First-principles data

Cs₂KMnCl₆ (cesium potassium manganese chloride) in I4/mmm
functional: r²SCAN + SOC
magnetocrystalline anisotropy constant: 0.22 MJ/m³
magnetic anisotropy ΔE: 0.41 meV per magnetic atom
net spin magnetization: 0.15 T

TaV₃Ru₄ intermetallic in R3̄m
functional: r²SCAN + SOC
magnetocrystalline anisotropy constant: -0.094 MJ/m³
magnetic anisotropy ΔE: -0.022 meV per magnetic atom
net spin magnetization: 0.33 T

MnBa₂TeO₆ in Fm3̄m
functional: r²SCAN + SOC
magnetocrystalline anisotropy constant: -0.080 MJ/m³
magnetic anisotropy ΔE: -0.070 meV per magnetic atom

Hf₂Fe intermetallic in I4/mcm
functional: r²SCAN + SOC
magnetocrystalline anisotropy constant: -1.19 MJ/m³
magnetic anisotropy ΔE: -0.40 meV per magnetic atom

Ti₆Co₅Rh intermetallic in Immm
functional: r²SCAN + SOC
magnetocrystalline anisotropy constant: 0.0058 MJ/m³
magnetic anisotropy ΔE: 0.0012 meV per magnetic atom
net spin magnetization: 0.37 T

Zr2FeZn in P4/mmm
functional: r²SCAN + SOC
magnetocrystalline anisotropy constant: 0.13 MJ/m³
net spin magnetization: 0.07 T

CoNi intermetallic in Cm
functional: r²SCAN + SOC
magnetocrystalline anisotropy constant: 0.80 MJ/m³
magnetic anisotropy ΔE: 0.053 meV per magnetic atom
anisotropy field: 1.4 T
dimensionless magnetic hardness (κ): 0.70
upper limit of the energy product: 407 kJ/m³
net spin magnetization: 1.43 T
observed: Co0.5Ni0.5 (alloy, Fm-3m): magnetic anisotropy constant -0.0108 MJ/m³ (293 K, K1; composition in %); Co0.5Ni0.5 (alloy, fcc, Fm-3m): saturation moment per atom 1.173 μB (298 K)

FeNa₄I₆F in F4̄3m
functional: r²SCAN + SOC
magnetocrystalline anisotropy constant: -0.11 MJ/m³
magnetic anisotropy ΔE: -0.33 meV per magnetic atom

Mg₂TaVO₆ (magnesium tantalum vanadium oxide) in R3
functional: r²SCAN + SOC
magnetocrystalline anisotropy constant: 0.040 MJ/m³

RaMn2Sb2 in I4/mmm
functional: r²SCAN + SOC
magnetocrystalline anisotropy constant: 0.48 MJ/m³
magnetic anisotropy ΔE: 0.21 meV per magnetic atom

Pt2MnIn in Pmmn
functional: r²SCAN + SOC
magnetocrystalline anisotropy constant: 4.28 MJ/m³
magnetic anisotropy ΔE: 1.7 meV per magnetic atom

Hf₂Mn intermetallic in C2/m
functional: r²SCAN + SOC
magnetocrystalline anisotropy constant: 2.53 MJ/m³
magnetic anisotropy ΔE: 0.94 meV per magnetic atom